Calculated properties

TiTaNbAl9 (Fmm2, #42) by DFT (PBE) => volume of the unit cell (Z = 4) 766.0 Å³
Ag2Sn3PbAs6 (P1, #1) by DFT (PBEsol) => unit-cell volume 333.6 Å³, number of formula units Z 1
Ba5Pb3 (I4/mcm, #140) by r2SCAN meta-GGA => conventional cell volume (Z = 4) 1451 Å³
LiCuSnF6 (R3, #146) by r2SCAN meta-GGA => unit cell volume (hexagonal axes) 338.0 Å³, number of atoms in the cell 27
Lu2S2BrI (Pmm2) by r²SCAN+D4 => cell volume (6 atoms) 183.4 Å³
InAl3Te4 (P63mc, #186) by HSEsol => unit cell volume (16 atoms) 512.6 Å³
KBa4SiS4 (Pban, #50) by r2SCAN meta-GGA => cell volume V 2622 Å³, number of formula units Z 8, volume per atom 32.77 Å³
VCo4Ni2 (P1, #1) by r2SCAN meta-GGA => unit cell volume (14 atoms) 152.6 Å³
W2PbP (Cmm2) by r2SCAN meta-GGA => unit cell volume (Z = 2) 140.9 Å³
Zn2SnGeO6 (R3, #146) by rigid-ion Morse (force field) => unit-cell volume (hexagonal axes, 30 atoms) 306.4 Å³, volume per atom 10.21 Å³
NdNiSb2 (P4/nmm) by r2SCAN meta-GGA => conventional cell volume 188.9 Å³, number of formula units Z 2
V2B (I4/mcm, #140) by DFT-LDA => unit-cell volume 120.1 Å³, number of formula units Z 4
KLiCuTaS4 (Ama2, #40) by r2SCAN meta-GGA => unit-cell volume 805.1 Å³, number of formula units Z 4
Hf4SiN2 (Cmcm, #63) by r2SCAN meta-GGA => volume of the unit cell 410.8 Å³, number of formula units Z 4
2H-MoTe2 (P63/mmc, #194) by rev-vdW-DF2 => unit-cell volume 152.1 Å³, number of formula units Z 2
InSiTe3 (P-31m) by r²SCAN+rVV10 => conventional cell volume (Z = 2) 312.8 Å³
Y3In2Al (P4/mmm, #123) by rMS-RPBEl => conventional cell volume (6 atoms) 154.3 Å³, volume per atom 25.72 Å³
Sr2UO5 (P21/c, #14) by r2SCAN meta-GGA => unit-cell volume (32 atoms) 520.3 Å³
Rb3TaNb2O9 (Cm, #8) by MACE-MPA-0 (machine-learned potential) (remark: doubtful) => unit-cell volume 428.8 Å³, number of atoms in the cell 30
GaAl2N3 (Cc, #9) by r2SCAN meta-GGA => volume of the conventional unit cell 257.5 Å³, number of atoms in the cell 24
CoH (Fm-3m, #225) by OFR2 => cell volume 48.88 Å³, number of atoms in the cell 8
Al4Se3S (P3m1, #156) by r²SCAN+D3(BJ) => conventional cell volume 384.5 Å³, number of formula units Z 2
Li2TaNbO6 (R3, #146) by r2SCAN meta-GGA => conventional cell volume (hexagonal axes) 316.1 Å³, number of atoms in the cell 30
rhombohedral MoS2 by PBE+D3(BJ) => volume of the conventional unit cell (hexagonal axes) 154.4 Å³, number of atoms in the cell 9